Computed values

We ran r²SCAN+rVV10 on Bi12PtCl12 (P1) and found that its Bi 6s PDOS per atom integrated over occupied states is 1.9, its DOS-weighted average of E − E_VBM over occupied Bi 6s states is -10.38 eV, its Bi 6p PDOS per atom integrated over occupied states is 2.6, its Pt 5d PDOS per atom integrated over occupied states is 8.9, its DOS-weighted average of E − E_VBM over occupied Pt 5d states is -3.58 eV and its Cl 3p PDOS per atom integrated over occupied states is 5.5.
When Sr5Sb3F (I4/mcm) is calculated with r²SCAN+rVV10, the Sb 5s PDOS per atom integrated over occupied states is 1.8, the DOS-weighted average of E − E_VBM over occupied Sb 5s states is -8.45 eV, the Sb 5p PDOS per atom integrated over occupied states is 4.9, the DOS-weighted average of E − E_VBM over occupied Sb 5p states is -1.60 eV, the F 2p PDOS per atom integrated over occupied states is 5.8 and the DOS-weighted average of E − E_VBM over occupied F 2p states is -7.36 eV.